Boltzmann equation in r2SCAN, with Os's mass set to 101.1 gives Os2Ge3 (Pbcn) (temperature: 300, mass of: Os, mass: 101.1) a share of the lattice thermal conductivity that is tunnelling between modes at 300 K by the Boltzmann equation in r2SCAN, with one element's mass changed of 14.65 %, a share of the heat-carrying phonons' scattering that is by four-phonon collisions at 300 K by the Boltzmann equation in r2SCAN, with one element's mass changed of 6.1 %, a free path beyond which half of the heat is carried at 300 K by the Boltzmann equation in r2SCAN, with one element's mass changed of 52.6 nm, a lattice thermal conductivity along a at 300 K by the Boltzmann equation in r2SCAN, with one element's mass changed of 3.18 W/(m K), a lattice thermal conductivity along b at 300 K by the Boltzmann equation in r2SCAN, with one element's mass changed of 3.66 W/(m K) and a lattice thermal conductivity along c at 300 K by the Boltzmann equation in r2SCAN, with one element's mass changed of 4.69 W/(m K).
Boltzmann equation in r2SCAN+rVV10, with S's mass set to 127.6 gives tetragonal Ga4SnSb2S (I-42m, tetragonal) (temperature: 300, mass of: S, mass: 127.6) a share of the lattice thermal conductivity that is tunnelling between modes at 300 K by the Boltzmann equation in r2SCAN, with one element's mass changed of 1.15 %, a share of the heat-carrying phonons' scattering that is by four-phonon collisions at 300 K by the Boltzmann equation in r2SCAN, with one element's mass changed of 11.9 %, a free path beyond which half of the heat is carried at 300 K by the Boltzmann equation in r2SCAN, with one element's mass changed of 236.2 nm, a lattice thermal conductivity along a at 300 K by the Boltzmann equation in r2SCAN, with one element's mass changed of 11.79 W/(m K), a lattice thermal conductivity along b at 300 K by the Boltzmann equation in r2SCAN, with one element's mass changed of 11.79 W/(m K) and a lattice thermal conductivity along c at 300 K by the Boltzmann equation in r2SCAN, with one element's mass changed of 10.02 W/(m K).
Boltzmann equation in r2SCAN+rVV10, with S's mass set to 16 gives rhombohedral MoS2 (temperature: 300, mass of: S, mass: 16.0) a share of the lattice thermal conductivity that is tunnelling between modes at 300 K by the Boltzmann equation in r2SCAN, with one element's mass changed of 0.03 %, a share of the heat-carrying phonons' scattering that is by four-phonon collisions at 300 K by the Boltzmann equation in r2SCAN, with one element's mass changed of 2.2 %, a free path beyond which half of the heat is carried at 300 K by the Boltzmann equation in r2SCAN, with one element's mass changed of 193.6 nm, a lattice thermal conductivity along a at 300 K by the Boltzmann equation in r2SCAN, with one element's mass changed of 145.18 W/(m K), a lattice thermal conductivity along b at 300 K by the Boltzmann equation in r2SCAN, with one element's mass changed of 145.18 W/(m K) and a lattice thermal conductivity along c at 300 K by the Boltzmann equation in r2SCAN, with one element's mass changed of 3.08 W/(m K).
Boltzmann equation in r2SCAN, with Ge's mass set to 28.1 gives Ga2GeO5 (I41/amd) (temperature: 300, mass of: Ge, mass: 28.1) a share of the lattice thermal conductivity that is tunnelling between modes at 300 K by the Boltzmann equation in r2SCAN, with one element's mass changed of 16.17 %, a share of the heat-carrying phonons' scattering that is by four-phonon collisions at 300 K by the Boltzmann equation in r2SCAN, with one element's mass changed of 17.7 %, a free path beyond which half of the heat is carried at 300 K by the Boltzmann equation in r2SCAN, with one element's mass changed of 6.9 nm, a lattice thermal conductivity along a at 300 K by the Boltzmann equation in r2SCAN, with one element's mass changed of 5.50 W/(m K), a lattice thermal conductivity along b at 300 K by the Boltzmann equation in r2SCAN, with one element's mass changed of 5.50 W/(m K) and a lattice thermal conductivity along c at 300 K by the Boltzmann equation in r2SCAN, with one element's mass changed of 2.30 W/(m K).
Boltzmann equation in r2SCAN, with Be's mass set to 65.4 predicts that Be3WN4 (Pmn21) (temperature: 300, mass of: Be, mass: 65.4) has a share of the lattice thermal conductivity that is tunnelling between modes at 300 K by the Boltzmann equation in r2SCAN, with one element's mass changed of 1.23 %, a share of the heat-carrying phonons' scattering that is by four-phonon collisions at 300 K by the Boltzmann equation in r2SCAN, with one element's mass changed of 6.1 %, a free path beyond which half of the heat is carried at 300 K by the Boltzmann equation in r2SCAN, with one element's mass changed of 77.8 nm, a lattice thermal conductivity along a at 300 K by the Boltzmann equation in r2SCAN, with one element's mass changed of 23.03 W/(m K), a lattice thermal conductivity along b at 300 K by the Boltzmann equation in r2SCAN, with one element's mass changed of 21.35 W/(m K) and a lattice thermal conductivity along c at 300 K by the Boltzmann equation in r2SCAN, with one element's mass changed of 22.67 W/(m K).
Boltzmann equation in r2SCAN, with Pt's mass set to 58.7 gives rhombohedral ZnPt3O7 (zinc platinum oxide) (R-3, rhombohedral) (temperature: 300, mass of: Pt, mass: 58.7) a share of the lattice thermal conductivity that is tunnelling between modes at 300 K by the Boltzmann equation in r2SCAN, with one element's mass changed of 1.27 %, a share of the heat-carrying phonons' scattering that is by four-phonon collisions at 300 K by the Boltzmann equation in r2SCAN, with one element's mass changed of 6.1 %, a free path beyond which half of the heat is carried at 300 K by the Boltzmann equation in r2SCAN, with one element's mass changed of 263.7 nm, a lattice thermal conductivity along a at 300 K by the Boltzmann equation in r2SCAN, with one element's mass changed of 49.13 W/(m K), a lattice thermal conductivity along b at 300 K by the Boltzmann equation in r2SCAN, with one element's mass changed of 49.13 W/(m K) and a lattice thermal conductivity along c at 300 K by the Boltzmann equation in r2SCAN, with one element's mass changed of 8.64 W/(m K).